{"formula": "Ba₁₆GaAl₃₁O₆₄", "sg": "P1", "xc": "r2SCAN", "unit cell volume [Å³]": 1669, "number of formula units Z": 1, "volume per atom [Å³]": 14.90}
{"formula": "AgIn₂PSe₂", "sg": "I4̄m2", "xc": "MACE-MPA-0 (machine-learned potential)", "unit cell volume [Å³]": 338.6, "number of formula units Z": 2}
{"formula": "LaCoPb", "sg": "P4/nmm", "xc": "r2SCAN", "remark": "doubtful", "unit cell volume [Å³]": 156.1, "number of formula units Z": 2}
{"formula": "LaAuCuGa", "sg": "R3m", "xc": "vdW-DF-cx", "unit cell volume (hexagonal axes) [Å³]": 246.0, "number of formula units Z": 3}
{"formula": "HfMoN₂", "sg": "P6̄m2", "xc": "PBEsol", "unit cell volume [Å³]": 42.28, "number of formula units Z": 1}
{"formula": "BaCuZnGe₂", "sg": "I4̄m2", "xc": "PET-OMat-S (machine-learned potential)", "unit cell volume [Å³]": 212.9, "number of atoms in the cell": 10}
{"formula": "AgRuO₃", "sg": "R3̄c", "xc": "r2SCAN", "unit cell volume (hexagonal axes, 30 atoms) [Å³]": 334.2}
{"formula": "BaPtZnIn", "sg": "R3m", "xc": "HSE06", "unit cell volume (hexagonal axes) [Å³]": 323.4, "number of formula units Z": 3, "volume per atom [Å³]": 26.95}
{"formula": "Rb₂Ta₄O₁₁", "sg": "C2/m", "xc": "r2SCAN", "unit cell volume (34 atoms) [Å³]": 549.8}
{"formula": "stannite-type Cu₂CdSnTe₄", "xc": "PBEsol", "unit cell volume (16 atoms) [Å³]": 472.0, "volume per atom [Å³]": 29.50}
{"formula": "bismuthinite (bismuth trisulfide)", "xc": "rev-vdW-DF2", "unit cell volume (20 atoms) [Å³]": 499.3}
{"formula": "NaLi₃(SO₄)₂", "sg": "P3̄", "xc": "HSE06", "unit cell volume (14 atoms) [Å³]": 149.5}
{"formula": "fcc cadmium metal", "xc": "LDA", "unit cell volume (4 atoms) [Å³]": 79.17}
{"formula": "InAl4P3Sb2", "sg": "R3m", "xc": "r2SCAN", "unit cell volume (hexagonal axes) [Å³]": 747.8, "number of formula units Z": 3}
{"formula": "tetragonal CeC2", "sg": "I4/mmm", "xc": "PBEsol", "unit cell volume (6 atoms) [Å³]": 85.98, "volume per atom [Å³]": 14.33}
{"formula": "Ga₂SnGeS₆", "sg": "Fdd2", "xc": "r²SCAN+D4", "unit cell volume [Å³]": 3798, "number of atoms in the cell": 160}
{"formula": "LiIn2BiI6", "sg": "R3", "xc": "PET-MAD-S 1.6 (machine-learned potential)", "unit cell volume (hexagonal axes, 30 atoms) [Å³]": 1354, "volume per atom [Å³]": 45.13}
{"formula": "Ge₅C", "sg": "I4̄m2", "xc": "GFN1-xTB (tight binding)", "unit cell volume (Z = 2) [Å³]": 242.6, "volume per atom [Å³]": 20.22}
{"formula": "NaBaP₃O₉", "sg": "P2₁2₁2₁", "xc": "optB86b-vdW", "unit cell volume [Å³]": 781.2, "number of formula units Z": 4}
{"formula": "Zr₄CuZnGa₂", "sg": "R3̄m", "xc": "PBEsol", "unit cell volume (hexagonal axes) [Å³]": 427.8, "number of atoms in the cell": 24, "volume per atom [Å³]": 17.83}
{"formula": "Ti₂IrPtNi₂Zn₂", "sg": "P4̄m2", "xc": "r2SCAN", "unit cell volume (8 atoms) [Å³]": 108.2}
{"formula": "Sc₆Bi₃SbTe₂", "sg": "C2", "xc": "PBEsol", "unit cell volume [Å³]": 608.2, "number of formula units Z": 2}
{"formula": "NiCu", "sg": "Pm-3m", "xc": "PBEsol", "unit cell volume (2 atoms) [Å³]": 21.68, "volume per atom [Å³]": 10.84}
{"formula": "Mg₂GeS₄", "sg": "Imma", "xc": "r²SCAN+rVV10", "unit cell volume [Å³]": 559.7, "number of formula units Z": 4}
{"formula": "GaB₄N₃P₂", "sg": "R3m", "xc": "PBEsol", "unit cell volume (hexagonal axes, Z = 3) [Å³]": 278.9}
{"formula": "normal spinel zinc orthostannate", "sg": "Fd3̄m", "xc": "r2SCAN", "unit cell volume [Å³]": 644.8, "number of formula units Z": 8, "volume per atom [Å³]": 11.51}
{"formula": "La₇Ga₁₆WO₃₆", "sg": "Cm", "xc": "r2SCAN", "unit cell volume [Å³]": 1531, "number of atoms in the cell": 120}
{"formula": "zinc-blende ZnS", "sg": "F4̄3m", "xc": "PBEsol", "unit cell volume (Z = 4) [Å³]": 153.9, "volume per atom [Å³]": 19.24}
{"formula": "Nb₆InSn", "sg": "Pm3̄", "xc": "PBEsol", "unit cell volume (Z = 1) [Å³]": 145.3}
{"formula": "In₃GaN₄", "sg": "Pm", "xc": "PET-MAD-S 1.6 (machine-learned potential)", "unit cell volume [Å³]": 115.5, "number of atoms in the cell": 8}
{"formula": "In₂GaAlP₄", "sg": "Cm", "xc": "GFN1-xTB (tight binding)", "unit cell volume [Å³]": 381.0, "number of formula units Z": 2}
{"formula": "CaPbZrTiO₆", "sg": "Pm", "xc": "MACE-MPA-0 (machine-learned potential)", "remark": "doubtful: it relaxed to a cell whose proportions differ from the given one's by over 8%", "unit cell volume [Å³]": 146.8, "number of atoms in the cell": 10}